Simulation summary

* tetragonal ordered Mg0.5Cd0.5GeAs2 (space group I-4), 1 GPa: PET-OMat-S (machine-learned potential) lowest zone-center optical phonon frequency (negative if imaginary) 49.03 1/cm
* trigonal Al3Cu2 (space group P-3m1): r2SCAN+SOC formation energy from the elements -0.20 eV/atom
* rhombohedral Br3I3K8O (space group R-3m): r2SCAN+rVV10 abs(CQ) for I 86.0 MHz, highest I NQR frequency 24.6 MHz, zz component of the Br electric-field-gradient tensor in its principal axis system 2.23 ×10²¹ V/m², Br-site field-gradient asymmetry parameter 0.46, abs(CQ) for Br 16.6 MHz, highest Br NQR frequency 8.60 MHz
* trigonal AsCdCl6Cs (space group P312): r2SCAN+rVV10 shifted to the HSE06 gap absorption threshold for vertical transitions at α = 1 μm⁻¹ 4.56 eV, theoretical optical absorption onset relative to Eg 0.07 eV, absorption threshold for vertical transitions at α = 10 μm⁻¹ 4.58 eV, absorption coefficient at 589 nm from direct transitions 0.00 per μm, ideal solar cell efficiency for a 0.5 μm thick absorber with direct absorption only 0.0 %
* cubic InIrRhZr (space group F-43m): r2SCAN local magnetic moment on Rh 0.32 μB, local magnetic moment on Ir 0.18 μB
* TlMgSbBr6 (space group P312): PBEsol theoretical direct band gap 2.611 eV
* tetragonal AsInS4 (space group I-4), Mo_As: DD-RSH-CAM (+/0) level relative to the valence band maximum 1.42 eV, (+/0) level's depth below the conduction band minimum 2.15 eV, (0/−) level relative to the valence band maximum 2.54 eV, (0/−) level's depth below the conduction band minimum 1.03 eV
* monoclinic ordered CaAuIn1.5Ga0.5 (space group Cm): r2SCAN CIE 1976 lightness 80, redness (a*) 1, b* coordinate in CIELAB colour space -5, metric chroma C*ab 5
* a-Sb24Ge14Te62: r2SCAN with HSE06's shift (remark: a learned potential made the glass) n at 1550 nm 4.725
* rhombohedral CdInSSb (space group R3m): r2SCAN+rVV10 theoretical energy gap 0.00 eV
* (100) monoclinic Fe5Pd2Pt5 surface (space group C2/m), 18.1 Å slab: SevenNet-0 (machine-learned potential) surface formation energy 1.60 J m-2
* monoclinic CrNaP2S6 (space group P2_1/c): r2SCAN modulus of elasticity in shear 9.4 GPa, E 23.9 GPa, Poisson ratio 0.27, theoretical density 2.38 g/cm^3, bulk modulus under hydrostatic loading 11.1 GPa, universal anisotropy factor AU 7.8